Formula, Symmetry, Case, Method, Remark, Result
"AlInP2(112) [P-4m2] [zincblende (110)] on top of AlGaAs2(112) [P-4m2] [zincblende (110)], lattice match 2", -, -, r2SCAN+rVV10, -, reversible work per unit area to separate the interface into two free surfaces 1.93 J m-2; shortest cross-interface distance d_min 2.36 angstrom; interface dipole -0.08 eV
LiSnAs, "R-3m, No. 166", -, PBEsol, -, min. optical phonon freq. at Γ (imag. as negative) 61.29 1/cm
hexagonal Sc3In, -, -, r2SCAN, -, min. optical phonon freq. at Γ (imag. as negative) 85.76 1/cm
Na5Li3Cl8, "R-3m, No. 166", -, r2SCAN, -, "effective mass of holes in the a–b plane 2.7 m0; c-axis hole mass mh,c 3.1 m0"
Co3Al5, Cmmm, -, PBEsol, -, ρ 5.312 g/cm^3; mean NN distance 2.471 angstrom; unit-cell edge length a 6.059 angstrom; b-axis lattice constant 8.072 angstrom; c lattice constant 3.985 angstrom; mean bond length between the Co site and its 12 nearest neighbours 2.620 angstrom
Sc4PdZnAl2, "R-3m, No. 166", -, r2SCAN, -, stiffness coefficient c11 167 GPa; stiffness coefficient c12 57.7 GPa; stiffness coefficient c13 40.8 GPa; stiffness coefficient c33 187 GPa; stiffness coefficient c44 36.0 GPa; stiffness coefficient c14 -23.7 GPa
CaMgSbI, -, "sheet, two layers, parallel, I over Ca", r2SCAN+D3(BJ), -, IP 5.44 eV
NbNi8, "I4/mmm, No. 139", -, r2SCAN, -, width of the energy range where the principal components of Re ε differ in sign 0.00 eV; interband ε2 averaged over 800–2500 nm 52
Sc8Sb3PTe4, "R-3m, No. 166", -, r2SCAN, -, Sc 3d projected DOS at the Fermi level (states/eV per Sc atom) 1.00; Sb 5s projected DOS at the Fermi level (states/eV per Sb atom) 0.004; Sb 5p projected DOS at the Fermi level (states/eV per Sb atom) 0.073; P 3p projected DOS at the Fermi level (states/eV per P atom) 0.039; Te 5s projected DOS at the Fermi level (states/eV per Te atom) 0.005; Te 5p projected DOS at the Fermi level (states/eV per Te atom) 0.086
Sr3WO6, "R-3, No. 148", at 300 K, r2SCAN, -, frequency at which the normalised accumulated lattice thermal conductivity reaches 50% 46 1/cm; frequency at which the normalised accumulated lattice thermal conductivity reaches 90% 104 1/cm
CdP4, "P21/c, No. 14", "substitutional S impurity at the P site (S_P), site 4e at 0.26 0.21 0.75", r2SCAN with HSE06 band edges, further charges may be stable, (+/-) transition level above the valence band 0.65 eV; (+/-) transition level below the conduction band 0.38 eV
Sr2Ca3P4, P21/c, electrons, HSE06 + spin-orbit coupling, -, thermoelectric power (TEP) at 600 K with doping of 1e+18 per cubic centimetre -755 μV/K; thermoelectric power (TEP) at 600 K with doping of 1e+19 per cubic centimetre -556 μV/K; thermoelectric power (TEP) at 600 K with doping of 1e+20 per cubic centimetre -357 μV/K; thermoelectric power (TEP) at 600 K with doping of 1e+21 per cubic centimetre -155 μV/K
BaSm2O4, "Pnma, No. 62", -, HSE06, 4f levels left out, calculated smallest valence-to-conduction band separation at the same k-point 4.62 eV
Er3Ag2Ga9, "Immm, No. 71", -, r2SCAN, -, ρ 8.62 g/cm^3; ΔE vs. competing phases 15 meV per atom; DOS at the Fermi level 0.40 per eV per atom
VTiAs2, "Pmc21, No. 26", -, HSE06, -, enthalpy of formation -0.78 eV atom⁻¹
TlPF6, "R-3m, No. 166", -, r2SCAN, -, average net Bader charge per Tl atom 0.95 e; average net Bader charge per P atom 3.99 e; average net Bader charge per F atom -0.82 e
PdSnSe2, "Pmn21, No. 31", -, r2SCAN, -, band center ε_4p − EF of occupied Se states -3.40 eV
CaSc(BO3)2, "R-3, No. 148", -, r2SCAN, -, enthalpy of formation -2.91 eV atom⁻¹
CuZn3InS5, "P1, No. 1", -, r2SCAN shifted to the HSE06 gap, -, calculated absorption onset energy minus bandgap 0.07 eV; direct absorption onset at α = 10 μm⁻¹ 3.40 eV; direct absorption coefficient at 589 nm 0.00 per μm; theoretical maximum power conversion efficiency of a 0.5 μm thick solar cell from direct absorption 16.9 %
Y10NiAl3, P63/mmc, -, r2SCAN, -, net spin moment 0.17 μB/atom
Mg3CdO4, "Cmmm, No. 65", (021) face, r2SCAN, -, surface IP 4.94 eV
SrMgMn(PO4)2, "P-1, No. 2", -, r2SCAN+U, -, calculated band-gap energy 4.24 eV
TiNi2Si2, "P4/nmm, No. 129", -, r2SCAN, -, electronic DOS in a window of about ±0.2 eV centered on the Fermi energy 0.510 states/eV per atom
V3B2, "P4/mbm, No. 127", at 600 K, r2SCAN, "metallic, and in good metals electrons carry most of the heat; by r2SCAN, their part is 75 W/(m K) at 300 K; the lattice part leaves out scattering by electrons, so may be too high", phononic part of the thermal conductivity for heat flow along the crystallographic a axis 49 W/mK; κL along b 49 W/mK; phonon thermal conductivity parallel to c 55 W/mK
ZrRh2Pt, "P4/mmm, No. 123", "(001) face, terminated by ZrPt over 2 Rh", r2SCAN, -, work function 4.60 eV
Mg3SnPb2As3Sb3, Cm, -, SG4, -, volume 31.0 Å3/atom
CoSnO3, "R3c, No. 161", at 300 K, r2SCAN+U, -, frequency at which the normalised accumulated lattice thermal conductivity reaches 50% 68 1/cm; frequency at which the normalised accumulated lattice thermal conductivity reaches 90% 188 1/cm
TiTa2O6, "C2/m, No. 12", -, r2SCAN+U, -, volume 11.7 Å3/atom
BiSbSSe2, "C2/m, No. 12", -, rVV10, -, volume 28.1 Å3/atom
PrRu2Ge2, "I4/mmm, No. 139", -, r2SCAN, -, worst-axis ρ0λ 21.1 ×10⁻¹⁶ Ω m²
GdCuW2O8, "P-1, No. 2", -, r2SCAN, -, stiffness coefficient c45 2.0 GPa; stiffness coefficient c46 1.2 GPa; stiffness coefficient c56 -9.3 GPa
Cu2ZnIn2S5, "C2221, No. 20", -, r2SCAN, -, bulk modulus B 75 GPa